Mg3W2TeO12 in P2/c was studied in HSE06, where its total spin moment per formula unit equals 0.00 μB.